First-principles data

ErHoO$_2$S in P3m1, trigonal was studied in r2SCAN shifted to the HSE06 gap, where its n$_∞$ equals 2.16, its optical permittivity ε$_{opt}$ equals 4.65, its 589 nm refractive index equals 2.21, its long-wavelength birefringence equals 0.001, its birefringence at a wavelength of 589 nm equals 0.000 and its Abbe number equals 31.

Within r²SCAN, Y2GaAl3 in Pmm2 is found to have an interband ε$_2$ averaged over 800–2500 nm of 22.

Within r²SCAN, a (111) slab of monoclinic bismuth scandium oxide (terminated by a half layer of O, with Bi beneath, from the bulk band edges) is found to have a VBM depth below vacuum of 5.56 eV.

CuMg$_{30}$O$_{32}$Y in P4/mmm, tetragonal was studied in r2SCAN + SOC, where its SOC-corrected r2SCAN band gap equals 1.76 eV.

A neutral zinc-on-silicon antisite defect (site 1 of 3) in La$_2$Rh$_3$Si$_4$Zn in P$\bar{4}$m2, tetragonal (40-atom cell) was studied in GGA-PBEsol, where its density of states within about 0.4 eV of the Fermi energy equals 0.641 states/eV per atom.

Interstitial H in Cu2CdGeTe4 in I-42m (in the growth that favours it most) was studied in r2SCAN+rVV10 with HSE06 band edges, where its energy of formation for net charge +1 with the electron chemical potential at the VBM equals 1.40 eV, its energy of formation for net charge 0 with the electron chemical potential at the VBM equals 2.07 eV and its energy of formation for net charge -1 with the electron chemical potential at the VBM equals 2.87 eV.

CrF$_6$InSc in C2, monoclinic was studied in r2SCAN+U, where its energy above the convex hull equals 119 meV atom⁻¹ and its ρ equals 3.40 g/cm^3.

C8H40N4O16P4 in P21/c was studied in r2SCAN+rVV10, where its energy above the convex hull equals 60 meV atom⁻¹, its energy of cohesion equals 4.13 eV atom⁻¹ and its ρ equals 1.65 g/cm^3.

Within r2SCAN+rVV10 with HSE06 band edges, a bromine-for-selenium substitution in tin hexaselenohypodiphosphate in P2$_1$/c, monoclinic (site 4e at 0.1 0.19 0.94) is found to have a (1-/1+) defect level above the top of the valence band of 0.97 eV and a (1-/1+) defect level below the bottom of the conduction band of 0.74 eV.

BaF$_8$In$_2$Ti in P2/m, monoclinic was studied in r2SCAN+U, where its abs(C$_Q$) for In equals 140 MHz, its In NQR frequency ν$_{NQR}$ (highest line) equals 23.0 MHz, its EFG tensor eigenvalue V$_{zz}$ for Ti equals -5.21 ×10²¹ V/m², its asymmetry parameter of the electric field gradient at Ti equals 0.80, its abs(C$_Q$) for Ti equals 31.1 MHz and its Ti NQR frequency ν$_{NQR}$ (highest line) equals 6.22 MHz.

Cl$_6$MnNa$_2$Pb in R3, rhombohedral was studied in DD-RSH-CAM, where its calculated width of the largest electronic gap close to E$_F$ equals 6.012 eV, its calculated gap between the highest occupied and lowest unoccupied levels equals 6.012 eV and its largest local magnetic moment (spin contribution) equals 4.688 μ_B.

Ba3Sr5Mo8O24 in P222 was studied in r2SCAN+U, where its number of electrons in occupied 5p states per Ba atom equals 5.9, its band center ε_5p − E$_{VBM}$ of occupied Ba states equals -12.45 eV, its number of electrons in occupied 4d states per Mo atom equals 3.8, its band center ε_4d − E$_{VBM}$ of occupied Mo states equals -4.36 eV, its number of electrons in occupied 2p states per O atom equals 5.1 and its band center ε_2p − E$_{VBM}$ of occupied O states equals -4.27 eV.